According to r²SCAN+rVV10, Cs3Hg2CdBr9 (P-3m1, trigonal) has an energy above the hull (EAH) of 20 meV/atom, a cohesion energy of 2.50 eV/atom, a density of states at the Fermi level of 0.05 per eV per atom, an unenhanced Sommerfeld coefficient γ of 1.6 mJ/(mol K²), a theoretical density of 5.33 g/cc and a formation energy per atom including spin-orbit coupling of -1.265 eV/atom.
At the r²SCAN level, HfPd5Ge (P4/mmm, tetragonal) shows an energy above the hull (EAH) of 0.0 meV/atom, a cohesion energy of 5.13 eV/atom, a density of states at the Fermi level of 0.20 per eV per atom, an unenhanced Sommerfeld coefficient γ of 3.22 mJ/(mol K²), a theoretical density of 11.61 g/cc and a formation energy per atom including spin-orbit coupling of -0.738 eV/atom.
At the r²SCAN level, MnRh6Cu (P4/mmm, tetragonal) shows an energy above the hull (EAH) of 61 meV/atom, a cohesion energy of 5.04 eV/atom, a density of states at the Fermi level of 1.34 per eV per atom, an unenhanced Sommerfeld coefficient γ of 25.28 mJ/(mol K²) and a theoretical density of 11.32 g/cc.
At the r²SCAN level, La2Ni3Sb4 (P-4m2, tetragonal) shows an energy above the hull (EAH) of 36 meV/atom, a cohesion energy of 4.33 eV/atom, a density of states at the Fermi level of 0.44 per eV per atom, an unenhanced Sommerfeld coefficient γ of 9.27 mJ/(mol K²), a theoretical density of 7.72 g/cc and a formation energy per atom including spin-orbit coupling of -0.772 eV/atom.
According to r²SCAN, V3C2 (P2_1/m, monoclinic) has an energy above the hull (EAH) of 89 meV/atom, a cohesion energy of 6.38 eV/atom, a density of states at the Fermi level of 0.66 per eV per atom, an unenhanced Sommerfeld coefficient γ of 7.70 mJ/(mol K²) and a theoretical density of 5.75 g/cc.
According to r²SCAN, Hf3CoNi2 (P4/mmm, tetragonal) has an energy above the hull (EAH) of 82 meV/atom, a cohesion energy of 5.91 eV/atom, a density of states at the Fermi level of 0.62 per eV per atom, an unenhanced Sommerfeld coefficient γ of 8.82 mJ/(mol K²), a theoretical density of 12.46 g/cc and a formation energy per atom including spin-orbit coupling of -0.400 eV/atom.
At the r²SCAN level, PdPtAgSb (F-43m, cubic) shows an energy above the hull (EAH) of 93 meV/atom, a cohesion energy of 4.02 eV/atom, a density of states at the Fermi level of 0.35 per eV per atom, an unenhanced Sommerfeld coefficient γ of 3.28 mJ/(mol K²), a theoretical density of 12.78 g/cc and a formation energy per atom including spin-orbit coupling of -0.189 eV/atom.
At the r²SCAN level, SrPd3AgAu (P-6m2, hexagonal) shows an energy above the hull (EAH) of 5 meV/atom, a cohesion energy of 3.85 eV/atom, a density of states at the Fermi level of 0.37 per eV per atom, an unenhanced Sommerfeld coefficient γ of 5.28 mJ/(mol K²), a theoretical density of 10.04 g/cc and a formation energy per atom including spin-orbit coupling of -0.448 eV/atom.
At the r²SCAN level, Sc3Ni2Al7 (R-3m, rhombohedral) shows an energy above the hull (EAH) of 50 meV/atom, a cohesion energy of 4.45 eV/atom, a density of states at the Fermi level of 0.48 per eV per atom, an unenhanced Sommerfeld coefficient γ of 13.4 mJ/(mol K²) and a theoretical density of 3.72 g/cc.
According to r²SCAN, HfTi3Ru4 (Pmmm, orthorhombic) has an energy above the hull (EAH) of 26 meV/atom, a cohesion energy of 6.52 eV/atom, a density of states at the Fermi level of 0.23 per eV per atom, an unenhanced Sommerfeld coefficient γ of 4.32 mJ/(mol K²), a theoretical density of 10.01 g/cc and a formation energy per atom including spin-orbit coupling of -0.820 eV/atom.
At the r²SCAN level, Y4NiPd (C2/c) shows an energy above the hull (EAH) of 75 meV/atom, a cohesion energy of 4.58 eV/atom, a density of states at the Fermi level of 1.05 per eV per atom, an unenhanced Sommerfeld coefficient γ of 14.88 mJ/(mol K²) and a theoretical density of 5.64 g/cc.
According to r²SCAN, TiV3O8 (Cm, monoclinic) has an energy above the hull (EAH) of 19 meV/atom, a cohesion energy of 6.24 eV/atom, a density of states at the Fermi level of 0.12 per eV per atom, an unenhanced Sommerfeld coefficient γ of 3.5 mJ/(mol K²) and a theoretical density of 3.99 g/cc.
At the r²SCAN+U level, Na2MnRuO6 (P21/c) shows an energy above the hull (EAH) of 98 meV/atom, a density of states at the Fermi level of 0.34 per eV per atom, an unenhanced Sommerfeld coefficient γ of 8.0 mJ/(mol K²) and a theoretical density of 4.87 g/cc.
According to r²SCAN, Zr2PtAl (Amm2, orthorhombic) has an energy above the hull (EAH) of 95 meV/atom, a cohesion energy of 5.96 eV/atom, a density of states at the Fermi level of 0.95 per eV per atom, an unenhanced Sommerfeld coefficient γ of 8.96 mJ/(mol K²), a theoretical density of 8.64 g/cc and a formation energy per atom including spin-orbit coupling of -0.798 eV/atom.
At the r²SCAN level, Mg2Ag2Au3 (C2/m, monoclinic) shows an energy above the hull (EAH) of 52 meV/atom, a cohesion energy of 3.11 eV/atom, a density of states at the Fermi level of 0.24 per eV per atom, an unenhanced Sommerfeld coefficient γ of 3.92 mJ/(mol K²), a theoretical density of 11.61 g/cc and a formation energy per atom including spin-orbit coupling of -0.335 eV/atom.
At the r²SCAN level, Hf2IrB2 (P4/mbm, tetragonal) shows an energy above the hull (EAH) of 74 meV/atom, a cohesion energy of 7.43 eV/atom, a density of states at the Fermi level of 0.34 per eV per atom, an unenhanced Sommerfeld coefficient γ of 4.05 mJ/(mol K²), a theoretical density of 14.77 g/cc and a formation energy per atom including spin-orbit coupling of -0.996 eV/atom.